Computed values

When rhombohedral Pb$_5$I$_2$F$_8$ (space group No. 160) is calculated with r2SCAN+rVV10 and r2SCAN, the average ion-clamped dielectric constant is 4.42.
When rhombohedral Al$_2$CaAs$_2$O$_7$ (space group No. 155) is calculated with DFT (r2SCAN), the average ion-clamped dielectric constant is 3.00, the average static dielectric constant is 6.9, the mean polar optical phonon energy is 62 meV and the ⟨ħω_ph⟩ is 51 meV.
We ran r2SCAN+rVV10 and r2SCAN on HgCdS2 (space group P-4m2) and found that its average ion-clamped dielectric constant is 7.36.